First-principles data

strained cells' levels (r2SCAN, without spin-orbit coupling) run on BiGa2S4 (P4/nnc) finished: CBM deformation potential E_def = 1.5 eV
strained cells' levels (r2SCAN, without spin-orbit coupling) run on BaBiISr (R3m), temperature: 900, bands: hse06, carriers: electrons, doping: 19 finished: CBM deformation potential E_def = 3.1 eV
strained cells' levels (r2SCAN, without spin-orbit coupling) run on AgCdCuSe4Si (I-4), temperature: 600, bands: hse06, carriers: electrons, doping: 19 finished: CBM deformation potential E_def = 5.5 eV
strained cells' levels (r2SCAN, without spin-orbit coupling) run on TaCu3Po4 (Fmm2) finished: CBM deformation potential E_def = 0.8 eV